DFT results

crystal & symmetry & method & remark & result \\
\hline
rhombohedral Ta2V2C3 & R3m, no. 160 & GGA-PBEsol & - & unit cell volume (hexagonal axes) 229.0 Å³; number of atoms in the cell 21 \\
hexagonal TiZnCu & P6/mmm, no. 191 & r²SCAN & - & unit cell volume (12 atoms) 166.3 Å³; volume per atom 13.86 Å³ \\
hexagonal Ti2CS & P63/mmc, no. 194 & r²SCAN & - & unit cell volume 99.68 Å³; number of atoms in the cell 8 \\
tetragonal Li2ZnGeTe4 & I-4, no. 82 & PET-OMat-S (machine-learned potential) & - & cell volume 491.2 Å³; number of atoms in the cell 16 \\
Ca5Mg2Rh9B2 & P-6m2 & r²SCAN & - & conventional cell volume 302.6 Å³; number of formula units Z 1 \\
orthorhombic In3PSb2 & Pmm2, no. 25 & GGA-PBEsol & - & conventional cell volume (12 atoms) 375.5 Å³; volume per atom 31.29 Å³ \\
tetragonal Ti3NbZn2 & P4/mmm, no. 123 & r²SCAN & - & cell volume V (6 atoms) 97.74 Å³ \\
triclinic C22H8F8I4 & P-1, no. 2 & r2SCAN+rVV10 & - & volume of the conventional unit cell 578.3 Å³; number of atoms in the cell 42; volume per atom 13.77 Å³ \\
MnCo2Sn3 & Cmmm & PET-OMat-S (machine-learned potential) & - & unit cell volume 216.7 Å³; number of atoms in the cell 12 \\
hexagonal Sc4Ni2Al & P63/mmc, no. 194 & r²SCAN & - & cell volume (14 atoms) 255.4 Å³ \\
hexagonal LaAl3 (lanthanum trialuminide) & P63/mmc, no. 194 & r²SCAN & - & cell volume (24 atoms) 506.4 Å³ \\
TlZn3O4 & I-42m & r²SCAN & - & unit cell volume 215.4 Å³; number of atoms in the cell 16 \\
rhombohedral bismuth(III) selenide & R-3m, no. 166 & r²SCAN & - & unit cell volume (hexagonal axes) 453.6 Å³; number of formula units Z 3; volume per atom 30.24 Å³ \\
orthorhombic Fe3PdPtNi7 & Pmmm, no. 47 & GGA-PBEsol & - & cell volume 137.9 Å³; number of formula units Z 1 \\
trigonal AgAuNiSn & P3m1, no. 156 & GGA-PBEsol & - & unit cell volume 67.97 Å³; number of formula units Z 1; volume per atom 16.99 Å³ \\
trigonal InGaNAs & P3m1, no. 156 & MACE-MPA-0 (machine-learned potential) & - & cell volume V (Z = 1) 78.08 Å³ \\
cubic Pa6Ni16Si7 & Fm-3m, no. 225 & r²SCAN & - & volume of the unit cell 1631 Å³; number of formula units Z 4 \\
BaCa2Pt9 & R-3m & r²SCAN & - & cell volume V (hexagonal axes) 682.2 Å³; number of atoms in the cell 36 \\
tetragonal CdBe2HgSe4 & I-42m, no. 121 & r²SCAN & - & unit cell volume (16 atoms) 362.0 Å³ \\
tetragonal Cd3As2 (cadmium arsenide) & I41/acd, no. 142 & B3LYP & - & volume of the conventional unit cell 4480 Å³; number of atoms in the cell 160; volume per atom 28.00 Å³ \\
tetragonal MgAg2GeTe4 & I-42m, no. 121 & r²SCAN & - & volume of the conventional unit cell 512.1 Å³; number of formula units Z 2 \\
hexagonal NbVN2 & P-6m2, no. 187 & r²SCAN & - & volume of the unit cell 38.92 Å³; number of formula units Z 1 \\
TiNbSi4 & F222 & DFT-LDA & - & volume of the conventional unit cell 333.7 Å³; number of atoms in the cell 24 \\
monoclinic CaPdGa & P21/c, no. 14 & r²SCAN & - & volume of the unit cell (Z = 4) 248.5 Å³ \\
orthorhombic Pd2S3 & Pmmn, no. 59 & HSE06+D3 & - & unit-cell volume 212.0 Å³; number of formula units Z 2; volume per atom 21.20 Å³ \\
tetragonal TaTiSb & P4/nmm, no. 129 & HSE12s & - & cell volume 111.2 Å³; number of atoms in the cell 6 \\
ilmenite-type magnesium metagermanate & - & DFT-LDA & - & unit cell volume (hexagonal axes, Z = 6) 285.1 Å³ \\
Sn2MnO4 & P42/mbc & GGA-PBEsol & not the ground state & volume of the conventional unit cell 398.2 Å³; number of formula units Z 4 \\
cubic YZn4Ag & F-43m, no. 216 & r²SCAN & - & volume of the unit cell 410.0 Å³; number of atoms in the cell 24; volume per atom 17.09 Å³ \\
L11 PdAg & - & GGA-PBE & - & conventional cell volume (hexagonal axes, 6 atoms) 98.40 Å³ \\
rhombohedral Y6Sc7Te14 & R-3, no. 148 & r²SCAN & - & unit cell volume (hexagonal axes) 2279 Å³; number of formula units Z 3 \\
CdWN2 & P63/mmc & MACE-MPA-0 (machine-learned potential) & doubtful: it relaxed to a cell whose proportions differ from the given one's by over 8% & cell volume 98.34 Å³; number of formula units Z 2 \\